When rhombohedral Li4Sn3Se8 (#166) is calculated with r2SCAN, the nearest neighbours (Li–Se) is 2.54 Å, the nearest neighbours (Li–Li) is 2.67 Å and the nearest neighbours (Sn–Se) is 2.70 Å.

We ran r2SCAN on the (110) surface of cubic ZrRuZn4 (#216) and found that its work function is 4.34 eV.

We ran HSE06 on rhombohedral NiPtF6 (#148) ((10-10) plane strained biaxially by -1.5%) and found that its lowest optical phonon at the zone centre (negative if imaginary) is 143.1 cm⁻¹.

When orthorhombic MgRh2Pt (#74) is calculated with r2SCAN, the volume is 14.5 Å³ per atom.

When hexagonal tungsten sulfoselenide (#187) is calculated with HSE06+SOC, the undoped conductivity over relaxation time (600 K) is 0.00059 ×10¹⁸ per Ω m s and the undoped conductivity over relaxation time (900 K) is 0.022 ×10¹⁸ per Ω m s.

When rhombohedral Sr3Ca2Al9 (#166) is calculated with r2SCAN, the states at the Fermi level is 0.38 per eV per atom.

When tetragonal copper zinc tin sulfide (#121) is calculated with r2SCAN, the mean longitudinal polar phonon is 35 meV.

We ran r2SCAN+rVV10 with HSE06 band edges on a Nb dopant on a W site (Nb_W) in hexagonal W3Se4S2 (#187) (at (0, 0, 0), Wyckoff 1a) (remark: further charges may be stable; The perfect crystal gains by a distortion that a defect or a carrier set off in another calculation, so it is probably unstable at 0 K, and these numbers are for the undistorted form) and found that its transition level above valence band (0/-1) is 0.11 eV and its transition level below conduction band (0/-1) is 0.96 eV.

When the (10-17) surface of SnGe4Te4S (R3m) is calculated with r2SCAN+rVV10, the surface energy is 0.41 J/m².

We ran r2SCAN on orthorhombic Y7S (#63) and found that its electrons outside the atoms per formula unit is 0.34.

When the (110) surface of cubic Nd3Fe5O12 (#230) is calculated with r2SCAN+U, the surface energy is 2.01 J/m².

We ran HSE06+D3(BJ) on SeS2 (R-3m) and found that its calculated smallest direct gap is 1.504 eV.

We ran HSE06 on Al on Si's site in MgCdSi2P4 (I-4) (site 2d at 0 0.5 0.75) (remark: further charges may be stable) and found that its transition level above valence band (+1/-1) is 0.36 eV and its transition level below conduction band (+1/-1) is 1.75 eV.

We ran r2SCAN+rVV10 on As8Ge14Sb14Te64 glass (remark: a learned potential made the glass) and found that its density is 5.59 g/cm³.

We ran HSE06 on monoclinic LiTi2O4 (#12) and found that its calculated band gap is 1.46 eV.

When orthorhombic Zn2SiO5 (#44) is calculated with DD-RSH-CAM with spin-orbit coupling, the calculated excess of the least direct gap over the band gap by DD-RSH-CAM is 0.04 eV.